Calculated properties

Formula, Symmetry, Method, Remark, Excess enthalpy over a mechanical mixture of I4/mmm Pd₈Au and I4/mmm Pd₈Ag [meV/atom]
Pd₁₆AgAu, C2/m, MS-B86bl, doubtful: it includes the strain energy of another functional's geometry, -0.036